Simulation summary

cubic TiCoBi in F-43m, n-type conduction / r2SCAN with spin–orbit coupling (remark: The undoped crystal's own electrons and holes change the coefficient by 10 μV/K or more up to 10¹⁹ per cm³ at 900 K, and the second set's often at heavier doping and lower temperature too. Those values hang on the gap, and on giving electrons and holes the same relaxation time. HSE06 gives these bands a gap of 1.10 eV) / highest power factor over relaxation time (300 K): 19 ×10¹⁰ W/(m K² s) / highest power factor over relaxation time (600 K): 49 ×10¹⁰ W/(m K² s) / highest power factor over relaxation time (900 K): 69 ×10¹⁰ W/(m K² s)
rhombohedral ordered Cd$_{0.5}$Zn$_{0.5}$Se in R3m, n-type conduction / r2SCAN with spin–orbit coupling / highest power factor over relaxation time (300 K): 1.3 ×10¹⁰ W/(m K² s) / highest power factor over relaxation time (600 K): 3.6 ×10¹⁰ W/(m K² s) / highest power factor over relaxation time (900 K): 6.5 ×10¹⁰ W/(m K² s)
TiS5 in Cmcm, electrons / r2SCAN with spin–orbit coupling (remark: The undoped crystal's own electrons and holes change the coefficient by 10 μV/K or more up to 10¹⁹ per cm³ at 300 K, up to 10²⁰ at 600 K and up to 10²⁰ at 900 K, and the second set's often at heavier doping and lower temperature too. Those values hang on the gap, and on giving electrons and holes the same relaxation time. r2SCAN usually makes a gap too narrow. HSE06 gives these bands a gap of 0.06 eV) / highest power factor over relaxation time (with a coefficient of at least 100 microvolt per K, 600 K): 21 ×10¹⁰ W/(m K² s) / highest power factor over relaxation time (with a coefficient of at least 100 microvolt per K, 900 K): 32 ×10¹⁰ W/(m K² s)
Pb(OH)Br in Pnma, electrons / r2SCAN with spin–orbit coupling / highest power factor over relaxation time (300 K): 10 ×10¹⁰ W/(m K² s) / highest power factor over relaxation time (600 K): 22 ×10¹⁰ W/(m K² s) / highest power factor over relaxation time (900 K): 30 ×10¹⁰ W/(m K² s)
orthorhombic In$_{3}$AsSe$_{3}$ in Pmn2$_{1}$, n-type conduction / HSE06 with spin–orbit coupling / highest power factor over relaxation time (300 K): 1.4 ×10¹⁰ W/(m K² s) / highest power factor over relaxation time (600 K): 3.7 ×10¹⁰ W/(m K² s) / highest power factor over relaxation time (900 K): 6.5 ×10¹⁰ W/(m K² s)
Sr2ZnO3 in Pnma, holes / HSE06 with spin–orbit coupling / highest power factor over relaxation time (300 K): 9.5 ×10¹⁰ W/(m K² s) / highest power factor over relaxation time (900 K): 22 ×10¹⁰ W/(m K² s)
La2SiO5 in C2/c, electrons / r2SCAN with spin–orbit coupling / highest power factor over relaxation time (300 K): 3.5 ×10¹⁰ W/(m K² s) / highest power factor over relaxation time (600 K): 7.5 ×10¹⁰ W/(m K² s) / highest power factor over relaxation time (900 K): 8.9 ×10¹⁰ W/(m K² s)
monoclinic Ca$_{3}$Al$_{2}$P$_{4}$ in C2/c, n-type conduction / HSE06 with spin–orbit coupling / highest power factor over relaxation time (300 K): 12 ×10¹⁰ W/(m K² s) / highest power factor over relaxation time (600 K): 27 ×10¹⁰ W/(m K² s) / highest power factor over relaxation time (900 K): 40 ×10¹⁰ W/(m K² s)
triclinic Cd(H$_{2}$PO$_{3}$)$_{2}$·H$_{2}$O in P-1, n-type conduction / HSE06 with spin–orbit coupling / highest power factor over relaxation time (300 K): 9.7 ×10¹⁰ W/(m K² s) / highest power factor over relaxation time (600 K): 18 ×10¹⁰ W/(m K² s) / highest power factor over relaxation time (900 K): 24 ×10¹⁰ W/(m K² s)
MgZnO2 in Pna21, electrons / r2SCAN with spin–orbit coupling / highest power factor over relaxation time (300 K): 2.3 ×10¹⁰ W/(m K² s) / highest power factor over relaxation time (600 K): 6.4 ×10¹⁰ W/(m K² s) / highest power factor over relaxation time (900 K): 12 ×10¹⁰ W/(m K² s)
laurite (RuS$_{2}$), hole carriers / r2SCAN with spin–orbit coupling (remark: The undoped crystal's own electrons and holes change the coefficient by 10 μV/K or more up to 10¹⁸ per cm³ at 600 K and up to 10¹⁹ at 900 K, and the second set's often at heavier doping and lower temperature too. Those values, of which some even have their sign reversed, hang on the gap, and on giving electrons and holes the same relaxation time. r2SCAN usually makes a gap too narrow. HSE06 gives these bands a gap of 1.72 eV) / highest power factor over relaxation time (300 K): 38 ×10¹⁰ W/(m K² s) / highest power factor over relaxation time (600 K): 58 ×10¹⁰ W/(m K² s) / highest power factor over relaxation time (900 K): 64 ×10¹⁰ W/(m K² s)
monoclinic CaZnTi$_{2}$O$_{6}$ in C2/c, n-type conduction / HSE06 with spin–orbit coupling / highest power factor over relaxation time (300 K): 18 ×10¹⁰ W/(m K² s) / highest power factor over relaxation time (600 K): 22 ×10¹⁰ W/(m K² s) / highest power factor over relaxation time (900 K): 23 ×10¹⁰ W/(m K² s)
monoclinic double perovskite Sr$_{2}$CaMoO$_{6}$, hole carriers / HSE06 with spin–orbit coupling (remark: The holes are so heavy that they may hop rather than move in bands, which the calculation assumes) / highest power factor over relaxation time (300 K): 12 ×10¹⁰ W/(m K² s) / highest power factor over relaxation time (600 K): 13 ×10¹⁰ W/(m K² s)
cubic Ag$_{3}$CrO$_{4}$F in P-43m, n-type conduction / r2SCAN with spin–orbit coupling (remark: The undoped crystal's own electrons and holes change the coefficient by 10 μV/K or more up to 10¹⁸ per cm³ at 900 K, and the second set's often at heavier doping and lower temperature too. Those values hang on the gap, and on giving electrons and holes the same relaxation time. r2SCAN usually makes a gap too narrow. HSE06 gives these bands a gap of 2.45 eV) / highest power factor over relaxation time (300 K): 13 ×10¹⁰ W/(m K² s) / highest power factor over relaxation time (600 K): 32 ×10¹⁰ W/(m K² s) / highest power factor over relaxation time (900 K): 42 ×10¹⁰ W/(m K² s)
γ′-GaSe in R-3m, electrons / HSE06 with spin–orbit coupling / highest power factor over relaxation time (300 K): 19 ×10¹⁰ W/(m K² s) / highest power factor over relaxation time (600 K): 52 ×10¹⁰ W/(m K² s) / highest power factor over relaxation time (900 K): 87 ×10¹⁰ W/(m K² s)
orthorhombic LaTaON$_{2}$ in Fmmm, hole carriers / r2SCAN with spin–orbit coupling (remark: The undoped crystal's own electrons and holes change the coefficient by 10 μV/K or more up to 10¹⁹ per cm³ at 900 K, and the second set's often at heavier doping and lower temperature too. Those values hang on the gap, and on giving electrons and holes the same relaxation time. r2SCAN usually makes a gap too narrow. HSE06 gives these bands a gap of 1.60 eV) / highest power factor over relaxation time (300 K): 15 ×10¹⁰ W/(m K² s) / highest power factor over relaxation time (600 K): 38 ×10¹⁰ W/(m K² s) / highest power factor over relaxation time (900 K): 65 ×10¹⁰ W/(m K² s)